DFT results

Q: What does MACE-MPA-0 (machine-learned potential) give for SrAgCu$_{2}$ (space group R$\bar{3}$m, No. 166)?
A: The lowest zone-centre optic mode frequency (negative when imaginary) is 57.30 1/cm.

Task: estimate the HSE06 result for LaFeN$_{3}$ (space group P$\bar{1}$, No. 2).
Answer: theoretical band gap 0.5 eV

Q: What does r²SCAN give for Mg$_{31}$ZnO$_{32}$ (space group Pm$\bar{3}$m, No. 221) (remark: without LO-TO splitting)?
A: The highest Γ-point phonon frequency is 631 1/cm.

Task: estimate the r2SCAN and r2SCAN+rVV10 result for HgSnS (space group P3m1, No. 156).
Answer: clamped-ion dielectric permittivity ε(∞) 9.81, ionic dielectric constant ε$_{ion}$ 2.78, refractive index 3.13, n$_{max}$ − n$_{min}$ 0.042, sub-bandgap reflectance 0.266 and electronic polarisability 15.4 Å³ per formula unit

Task: estimate the r2SCAN+rVV10 result for BeH2Br2 (space group C2/c).
Answer: m$_{h}$* (∥ a) 0.89 m_0 and hole effective mass along b 0.89 m_0

Q: What does r2SCAN with HSE06 band edges give for the c-BN(110)–ScIn$_{3}$ interface (remark: this method failed its lab check)?
A: The electron Schottky barrier is 2.23 eV and the hole Schottky barrier is 3.55 eV.

Q: What does r²SCAN give for Ca$_{2}$Pd$_{3}$CuAs$_{4}$ (space group P$\bar{4}$m2, No. 115)?
A: The lightness (L*) is 74, the a* value is 11, the b* value is 25 and the CIELAB chroma is 27.

Q: What does PBEsol on HSE06 bands with spin–orbit coupling give for holes in MgAl2O4 spinel (space group Fd-3m)?
A: The energy of the highest-frequency phonon mode is 106 meV.

Q: What does r2SCAN+rVV10 with HSE06 band edges give for a Te-on-Cd antisite defect in Cd$_{2}$ZnTe$_{3}$ (space group Cc, No. 9) (site 4a at 0.0 0.25 0.5)?
A: The E(2+/+) - E$_{VBM}$ is 0.13 eV, the E$_{CBM}$ - E(2+/+) is 1.63 eV, the E(+/0) - E$_{VBM}$ is 0.49 eV, the donor ionization energy (+/0) is 1.27 eV, the acceptor ionization energy (0/-) is 1.39 eV and the E$_{CBM}$ - E(0/-) is 0.37 eV.

Q: What does r²SCAN give for Zr$_{4}$TiC$_{4}$ (space group I4/m, No. 87)?
A: The bulk modulus B is 186 GPa.

Task: estimate the r²SCAN result for LiAg4Cl5 (space group I4/m).
Answer: cell volume per atom 21 A^3/atom

Q: What does rVV10 give for HfVTi$_{2}$S$_{8}$ (space group P3m1, No. 156)?
A: The maximum local spin moment is 1.084 Bohr magnetons.

Task: estimate the r2SCAN+U result for Cs$_{2}$Mg$_{3}$NpF$_{12}$ (space group R$\bar{3}$m, No. 166).
Answer: energy above hull (E$_{hull}$) 29 meV atom⁻¹ and crystal density 4.51 g/cm³

Q: What does r2SCAN with HSE06 band edges give for a vacancy on the Sb sublattice in ScGeSbO$_{6}$ (space group P4$_{2}$nm, No. 102)?
A: The unpaired-electron count n$_{unp}$ at a net charge of +2 is 1, the unpaired-electron count n$_{unp}$ at a net charge of 0 is 1, the unpaired-electron count n$_{unp}$ at a net charge of -1 is 0.00, the unpaired-electron count n$_{unp}$ at a net charge of -2 is 1 and the unpaired-electron count n$_{unp}$ at a net charge of -3 is 0.00.

Task: estimate the r²SCAN result for the (10$\bar{1}$1) face of IrO$_{3}$ (space group P6$_{3}$22, No. 182) (O-terminated, with O, O and Ir beneath).
Answer: workfunction 7.3 eV

Q: What does r2SCAN+rVV10 give for C$_{17}$H$_{13}$N$_{3}$O$_{2}$S (space group P$\bar{1}$, No. 2)?
A: The principal EFG component V$_{zz}$ at the S site is -21.3 ×10²¹ V/m², the asymmetry parameter of the electric field gradient at S is 0.87, the modulus of the sulfur nuclear quadrupole coupling e²Qq/h is 35.7 MHz and the S NQR frequency ν$_{NQR}$ (highest line) is 20.0 MHz.

Task: estimate the a dielectric-dependent hybrid with spin–orbit coupling result for the junction between La$_{0.5}$Y$_{0.5}$InO$_{3}$ and LaScO$_{3}$, (001) orientation, at the in-plane lattice constant of K$_{0.5}$Ag$_{0.5}$NbO$_{3}$.
Answer: valence band offset (first layer relative to the second layer) 0.186 eV, theoretical bandgap of the first layer 4.883 eV and theoretical bandgap of the second layer 6.209 eV

Q: What does PBEsol give for AuRhS$_{2}$ (space group P2/c, No. 13)?
A: The Hill-averaged shear modulus G$_{H}$ is 36.54 GPa, the isotropic Young's modulus in the Voigt–Reuss–Hill (VRH) scheme is 99.66 GPa, the Voigt-Reuss-Hill Poisson ratio ν$_{VRH}$ is 0.364, the v$_{L}$ (polycrystal) is 4.507 km s⁻¹, the transverse wave speed c$_{T}$ in a polycrystalline solid is 2.086 km s⁻¹ and the θ$_{D}$ from elastic constants is 267.0 K.

Task: estimate the r²SCAN result for La$_{2}$Ag$_{2}$Al (space group Immm, No. 71).
Answer: lowest zone-centre optic mode frequency (negative when imaginary) 60.38 1/cm

Task: estimate the r2SCAN+rVV10 shifted to the HSE06 gap result for C$_{8}$H$_{2}$CdCl$_{2}$O$_{4}$ (space group P2$_{1}$/c, No. 14).
Answer: n(589 nm) at 16° from c 1.64, n$_{b}$(589 nm) 1.99 and refractive index at 589 nm in a direction 19° from the a axis 2.11

Task: estimate the PBEsol result for Sc$_{2}$Cu$_{2}$Al (space group Immm, No. 71).
Answer: cell volume per atom 17 A^3/atom

Task: estimate the r2SCAN with HSE06 band edges result for a vacancy on the Sn sublattice in Bi$_{12}$SnO$_{20}$ (space group I23, No. 197) (in the growth that favours it most).
Answer: formation energy E$_{f}$ of the defect with charge +3 for a Fermi level at the top of the valence band -0.52 eV, formation energy E$_{f}$ of the defect with charge +1 for a Fermi level at the top of the valence band 1.73 eV, formation energy E$_{f}$ of the defect with charge 0 for a Fermi level at the top of the valence band 3.06 eV, formation energy E$_{f}$ of the defect with charge -1 for a Fermi level at the top of the valence band 4.44 eV, formation energy E$_{f}$ of the defect with charge -2 for a Fermi level at the top of the valence band 6.28 eV and formation energy E$_{f}$ of the defect with charge -4 for a Fermi level at the top of the valence band 8.30 eV

Q: What does HSE06 with spin–orbit coupling give for mobile holes (h⁺) in Ca$_{3}$TeSe$_{2}$ (space group P$\bar{3}$m1, No. 164)?
A: The S at carrier concentration 1e+18 cm⁻³ and T = 600 K is 513 μV K⁻¹, the S at carrier concentration 1e+19 cm⁻³ and T = 600 K is 318 μV K⁻¹, the S at carrier concentration 1e+20 cm⁻³ and T = 600 K is 142 μV K⁻¹ and the S at carrier concentration 1e+21 cm⁻³ and T = 600 K is 49 μV K⁻¹.

Task: estimate the HSE06+D3(BJ) result for NbOCl$_{2}$Br (space group C2/m, No. 12) (at 8 GPa).
Answer: theoretical band gap 2.9 eV